r2SCAN+U gives K4CrO4 [P-1] a spin splitting between the valence band edges of 2.08 eV and a spin splitting between the conduction band edges of 0.05 eV. r2SCAN+U+rVV10 gives alpha-VO(SO4) [P4/n] a spin splitting between the valence band edges of 1.34 eV and a spin splitting between the conduction band edges of 0.77 eV. r2SCAN+rVV10 gives C6H4Cl2CuN2 [P2_1/c, #14] a spin splitting between the valence band edges of 0.14 eV and a spin splitting between the conduction band edges of 1.15 eV. r2SCAN+U+rVV10 gives FeRe2O8 [C2/m] a spin splitting between the valence band edges of 1.65 eV and a spin splitting between the conduction band edges of 0.48 eV. r2SCAN+U predicts that K2Fe(SO4)2·6H2O Tutton salt has a spin splitting between the valence band edges of 1.35 eV and a spin splitting between the conduction band edges of 0.01 eV. r2SCAN+U predicts that CsPu(PO4)2 [P-3] has a spin splitting between the valence band edges of 0.21 eV and a spin splitting between the conduction band edges of 0.56 eV. r2SCAN+U predicts that kukharenkoite Ba2Ce(CO3)3F has a spin splitting between the valence band edges of 1.72 eV and a spin splitting between the conduction band edges of 0.88 eV. r2SCAN+U gives Y3Fe4CmO12 [Pm] a spin splitting between the valence band edges of 0.19 eV and a spin splitting between the conduction band edges of 0.00 eV. r2SCAN+U predicts that Na2CaNpO4 [P2/m] has a spin splitting between the valence band edges of 1.72 eV and a spin splitting between the conduction band edges of 0.37 eV. r2SCAN+rVV10 gives Ba3EuBr4F4 [P4mm] a spin splitting between the valence band edges of 4.02 eV and a spin splitting between the conduction band edges of 0.03 eV. DFT (r2SCAN) predicts that EuMgNiH4 [P2_13, #198] has a spin splitting between the valence band edges of 1.06 eV and a spin splitting between the conduction band edges of 0.36 eV. DFT (r2SCAN) gives CsRbNbF6 [P-31c, #163] a spin splitting between the valence band edges of 5.36 eV and a spin splitting between the conduction band edges of 0.43 eV. r2SCAN+U predicts that RbFe(SeO4)2 [P321] has a spin splitting between the valence band edges of 0.03 eV and a spin splitting between the conduction band edges of 1.69 eV. DFT (r2SCAN) gives RaOsF6 [R-3m, #166] a spin splitting between the valence band edges of 0.66 eV and a spin splitting between the conduction band edges of 2.29 eV. r2SCAN+U predicts that Cs2RbMo3F12 [R-3m, #166] has a spin splitting between the valence band edges of 0.26 eV and a spin splitting between the conduction band edges of 0.10 eV. r2SCAN+U gives LiNpCl5 [C2/c, #15] a spin splitting between the valence band edges of 0.57 eV and a spin splitting between the conduction band edges of 0.84 eV.